DFT results

r²SCAN shifted to the HSE06 gap run on monoclinic barium thiocyanate (Ba(SCN)2) (C2/c) finished: refractive index (589 nm, 32° from c) = 1.65, refractive index for 589 nm light polarised at an angle of 32° to the a-axis = 1.98, n_b(589 nm) = 2.11
r²SCAN shifted to the HSE06 gap run on orthorhombic ZrSr2GeS5 (Cmc2_1) finished: a-axis refractive index at 589 nm = 3.15, n_b(589 nm) = 3.68, refractive index along the c axis at 589 nm = 3.06
r²SCAN+rVV10 shifted to the HSE06 gap run on triclinic MgH10As4O16 (P-1) finished: refractive index (589 nm, 42° from c) = 1.59, index of refraction at 28° to the b-axis for a wavelength of 589 nm = 1.63, refractive index for 589 nm light polarised at an angle of 34° to the a-axis = 1.66
r²SCAN shifted to the HSE06 gap+SOC run on monoclinic lutetium bismuth chloride LuBiCl6 (C2) finished: n(589 nm, E ⊥ ab) = 1.97, a-axis refractive index at 589 nm = 2.05, n_b(589 nm) = 2.05
r²SCAN shifted to the HSE06 gap run on monoclinic samarium hydroxide sulfate (Sm(SO4)(OH)) (P2_1/c) finished: refractive index (589 nm, 23° from c) = 1.73, refractive index for 589 nm light polarised at an angle of 44° to the a-axis = 1.75, n_b(589 nm) = 1.75
r²SCAN+U shifted to the HSE06 gap run on FeTc2F8 (P-1) finished: index of refraction at 38° to the b-axis for a wavelength of 589 nm = 1.81, refractive index (589 nm, 45° from c) = 1.89, refractive index for 589 nm light polarised at an angle of 25° to the a-axis = 2.49
r²SCAN+rVV10 shifted to the HSE06 gap run on CsHg2AlS4 (I222) finished: a-axis refractive index at 589 nm = 2.47, n_b(589 nm) = 2.29, refractive index along the c axis at 589 nm = 2.11
r²SCAN shifted to the HSE06 gap run on NaAgF4 (I4/mcm) finished: n_o(589 nm) = 1.68, refractive index along the c axis at 589 nm = 1.87
r²SCAN+U shifted to the HSE06 gap run on tetragonal thallium iron vanadium fluoride Tl2FeVF6 (I4/mmm) finished: n_o(589 nm) = 1.84, refractive index along the c axis at 589 nm = 1.88
r²SCAN+U shifted to the HSE06 gap run on tetragonal zirconium vanadium oxide ZrVO4 (I4_1/a) finished: n_o(589 nm) = 2.42, refractive index along the c axis at 589 nm = 2.37
r²SCAN+U shifted to the HSE06 gap run on orthorhombic Fe2OF3 (Imma) finished: a-axis refractive index at 589 nm = 2.10, n_b(589 nm) = 1.78, refractive index along the c axis at 589 nm = 1.96
r²SCAN shifted to the HSE06 gap run on tetragonal praseodymium neodymium nitride PrNd4N5 (I4) finished: n_o(589 nm) = 2.81, refractive index along the c axis at 589 nm = 3.01
r²SCAN shifted to the HSE06 gap run on triclinic AgLi2P4O12 (P-1) finished: refractive index for 589 nm light polarised at an angle of 49° to the a-axis = 1.58, refractive index (589 nm, 47° from c) = 1.73, index of refraction at 38° to the b-axis for a wavelength of 589 nm = 1.90
r²SCAN shifted to the HSE06 gap run on monoclinic Rb3Fr2AtO6 (C2/m) finished: a-axis refractive index at 589 nm = 1.87, n_b(589 nm) = 1.91, n(589 nm, E ⊥ ab) = 1.92
r²SCAN shifted to the HSE06 gap run on monoclinic gold indium sulfide AuInS2 (P2/c) finished: n_b(589 nm) = 2.85, refractive index (589 nm, 16° from c) = 3.06, refractive index for 589 nm light polarised at an angle of 11° to the a-axis = 3.22
r²SCAN shifted to the HSE06 gap run on orthorhombic cesium lithium titanium sulfide CsLiTiS3 (Cmcm) finished: a-axis refractive index at 589 nm = 2.49, n_b(589 nm) = 2.51, refractive index along the c axis at 589 nm = 2.89